{"formula": "TiMoN2", "sg": "#12", "xc": "PBEsol", "volume of the unit cell [Å³]": 307.4, "number of atoms in the cell": 32}